Calculated properties

Crystal, Symmetry, Functional, Remark, Result
spinel CoRh2O4, -, PBEsol, -, cell volume V 600.9 Å³; number of atoms in the cell 56
In7P5As2, "R3m, #160", GFN1-xTB (tight binding), -, cell volume V (hexagonal axes) 1133 Å³; number of atoms in the cell 42
Cd2In2O5, "P6_3/mmc, #194", MACE-MPA-0 (machine-learned potential), -, cell volume V (Z = 2) 276.1 Å³; volume per atom 15.34 Å³
CdGa4P4S, "R3m, #160", r2SCAN, -, cell volume V (hexagonal axes) 632.9 Å³; number of formula units Z 3
Sc6GeSe5, "C2/m, #12", PBEsol, -, cell volume V 474.7 Å³; number of atoms in the cell 24
Ir2Zn3Sn5, "P3, #143", r2SCAN, -, cell volume V 1530 Å³; number of formula units Z 7
Ba3Mg2CdB3O9F3, R3, PBE, -, cell volume V (hexagonal axes) 910.6 Å³; number of atoms in the cell 63
ScMgNiIr, "F-43m, #216", r2SCAN, -, cell volume V (Z = 4) 244.0 Å³
GeSe, "F-43m, #216", rev-vdW-DF2, -, cell volume V 250.8 Å³; number of atoms in the cell 8; volume per atom 31.35 Å³
CdN6, "C2, #5", HSE06, -, cell volume V (28 atoms) 439.5 Å³; volume per atom 15.70 Å³
Co3Pd3In2Sn2, "Pmm2, #25", PET-OMat-S (machine-learned potential), -, cell volume V (10 atoms) 176.9 Å³
CsCl-type FeSi, -, SCAN, -, cell volume V (Z = 1) 20.07 Å³
LaLu2O4, "Cmcm, #63", r2SCAN, -, cell volume V 394.7 Å³; number of formula units Z 4
ordered HgS0.5Te0.5, "Cm, #8", PET-OMat-S (machine-learned potential), -, cell volume V (16 atoms) 508.1 Å³
Ag6Pb6Au2BiSb, Amm2, PBEsol, -, cell volume V 761.0 Å³; number of atoms in the cell 32
ScMg8Pt6, R-3, r2SCAN, -, cell volume V (hexagonal axes) 837.9 Å³; number of formula units Z 3
hcp Cd, -, PBE, -, cell volume V (2 atoms) 44.27 Å³
In7Mo, "Im-3m, #229", PET-OMat-S (machine-learned potential), not the ground state, cell volume V (Z = 2) 386.8 Å³
MgTaRu2, P4/mmm, optPBE-vdW, -, cell volume V 62.67 Å³; number of formula units Z 1; volume per atom 15.67 Å³
NaLiNd7Al3O16, "Cm, #8", r2SCAN, -, cell volume V (56 atoms) 677.0 Å³
NaPF6, I4/m, r2SCAN, -, cell volume V (16 atoms) 225.1 Å³; volume per atom 14.07 Å³
Fe8Ir, "I4/mmm, #139", r2SCAN, -, cell volume V 218.2 Å³; number of atoms in the cell 18
TaVGa, "Imma, #74", MACE-MPA-0 (machine-learned potential), -, cell volume V (Z = 4) 183.8 Å³
LiCdAlS3, "Cm, #8", r2SCAN, -, cell volume V 257.3 Å³; number of formula units Z 2; volume per atom 21.44 Å³
CdPbS2, "P3m1, #156", PBE, -, cell volume V 122.8 Å³; number of formula units Z 1
SrB2O3F2, "P31m, #157", r2SCAN, -, cell volume V (8 atoms) 78.72 Å³
SrPdPtAs2, "P4/nmm, #129", PET-OMat-S (machine-learned potential), -, cell volume V (10 atoms) 204.5 Å³; volume per atom 20.45 Å³
Pb3CdS4, "P-43m, #215", PET-OMat-S (machine-learned potential), -, cell volume V (Z = 1) 269.4 Å³; volume per atom 33.68 Å³
TiCl2, Fmm2, optB88-vdW, -, cell volume V (12 atoms) 232.6 Å³
CoAu2CuSn2, "Immm, #71", PBEsol, not the ground state, cell volume V (Z = 2) 206.6 Å³
SnSiO4, "Cmmm, #65", r2SCAN+D3(BJ), -, cell volume V 117.4 Å³; number of formula units Z 2; volume per atom 9.781 Å³
PtSTe, P3m1, LDA, -, cell volume V (Z = 1) 59.20 Å³